Calculated properties

We ran HSE06 hybrid DFT on rhombohedral Al1 B6 O18 Sr6 Y1 (space group R-3) and found that its total spin moment is 0.00 μB per formula unit.
When cubic Co1 Mo1 Si1 (space group F-43m) is calculated with r2SCAN meta-GGA (remark: another spin order may be lower), the total spin moment per formula unit is 0.91 μB.
We ran r2SCAN+U on monoclinic F6 Ga2 Mn1 (space group C2/c) and found that its magnetic moment is 0.00 μB/formula unit.
We ran r2SCAN meta-GGA on tetragonal B2 Ba1 Co2 (space group I4/mmm) and found that its net magnetic moment is 0.00 μB per formula unit.
When monoclinic Cu2 S3 Zn1 (space group Cc) is calculated with r2SCAN meta-GGA, the magnetic moment per formula unit is 0.00 μB.
We ran DFT (PBE) on cubic chromium phosphide (space group Fm-3m) (remark: another spin order may be lower) and found that its magnetic moment is 2.75 μB per formula unit.
When tetragonal Co5 Si4 W1 (space group P4/mmm) is calculated with r2SCAN meta-GGA (remark: another spin order may be lower), the magnetic moment is 4.16 μB per formula unit.
When tetragonal Ba2 N4 Ti1 Zn2 (space group P42/mcm) is calculated with r2SCAN+rVV10, the total spin moment is 0.00 μB/formula unit.
When rhombohedral Bi3 O6 Y1 (space group R3) is calculated with r2SCAN meta-GGA, the total spin moment per formula unit is 0.00 μB.
We ran DFT (PBE) on monoclinic Ga2 Li2 S1 Se3 (space group P21) and found that its net magnetic moment is 0.00 μB/formula unit.
When tetragonal Cd1 Co1 O2 (space group P4/mmm) is calculated with SCAN (remark: not the ground state), the magnetic moment is 3.0 μB per formula unit.
We ran r2SCAN meta-GGA on Cu2InSn2 (space group P4/nmm) and found that its total magnetic moment is 0.00 μB per formula unit.
We ran r2SCAN meta-GGA on monoclinic erbium oxyhydroxide (space group P21/m) (remark: 4f moments left out) and found that its magnetic moment per formula unit is 0.00 μB.
When bunsenite (nickel(II) oxide) is calculated with r2SCAN meta-GGA, the total spin moment is 0.00 μB per formula unit.
We ran r2SCAN meta-GGA on orthorhombic Al1 B4 Re3 W1 (space group Imm2) and found that its net magnetic moment per f.u. is 0.00 μ_B.
We ran r2SCAN meta-GGA on tetragonal Cu1 Ga2 Ni9 (space group P4/mmm) and found that its net moment is 3.98 μB/formula unit.